{"formula": "WMoBSi", "sg": "P3m1, trigonal", "xc": "PET-MAD-S 1.6 (machine-learned potential)", "cell volume V (4 atoms) [Å³]": 52.02}
{"formula": "benitoite-type BaSi4O9", "xc": "DFT-r2SCAN", "cell volume V [Å³]": 344.1, "number of atoms in the cell": 28}
{"formula": "Cd7Se5Te2", "sg": "R-3m, rhombohedral", "xc": "PET-MAD-S 1.6 (machine-learned potential)", "cell volume V (hexagonal axes) [Å³]": 1024, "number of atoms in the cell": 42}
{"formula": "Zn6STe5", "sg": "C222", "xc": "DFT-r2SCAN", "cell volume V (Z = 2) [Å³]": 645.5}
{"formula": "SiSn", "sg": "R3m, rhombohedral", "xc": "PET-OMat-S (machine-learned potential)", "cell volume V (hexagonal axes) [Å³]": 835.7, "number of formula units Z": 15, "volume per atom [Å³]": 27.86}
{"formula": "1T-hafnium(IV) sulfide", "xc": "r2SCAN+rVV10", "cell volume V (Z = 1) [Å³]": 67.12}
{"formula": "Li8SrCaBi4", "sg": "P2/m", "xc": "DFT (LDA)", "cell volume V (14 atoms) [Å³]": 312.9}
{"formula": "Li4Au2InSn", "sg": "R3m", "xc": "DFT-r2SCAN", "cell volume V (hexagonal axes) [Å³]": 408.2, "number of atoms in the cell": 24, "volume per atom [Å³]": 17.01}
{"formula": "MgZn3O4", "sg": "Pm-3m, cubic", "xc": "DFT-PBE", "cell volume V [Å³]": 80.52, "number of atoms in the cell": 8, "volume per atom [Å³]": 10.07}
{"formula": "AcPdAu", "sg": "P63/mmc", "xc": "DFT-r2SCAN", "cell volume V [Å³]": 152.2, "number of atoms in the cell": 6}
{"formula": "CsNaS", "sg": "P-6m2, hexagonal", "xc": "DFT-r2SCAN", "cell volume V [Å³]": 97.19, "number of formula units Z": 1, "volume per atom [Å³]": 32.40}
{"formula": "WMoRh6", "sg": "P-6m2", "xc": "DFT-r2SCAN", "cell volume V (8 atoms) [Å³]": 112.2}
{"formula": "Zn2Sn2AsBi2Sb", "sg": "P1, triclinic", "xc": "SevenNet-l3i5 (machine-learned potential)", "cell volume V [Å³]": 259.9, "number of formula units Z": 1}
{"formula": "Ge2C", "sg": "I-4m2, tetragonal", "xc": "PET-MAD-S 1.6 (machine-learned potential)", "cell volume V [Å³]": 179.6, "number of atoms in the cell": 12}
{"formula": "Sr2PtSO6", "sg": "C2/m", "xc": "DFT-PBEsol", "cell volume V (Z = 2) [Å³]": 279.5}
{"formula": "AgHF2 (silver hydrogen difluoride)", "sg": "R-3m, rhombohedral", "xc": "DFT-r2SCAN", "cell volume V (hexagonal axes) [Å³]": 167.7, "number of atoms in the cell": 12}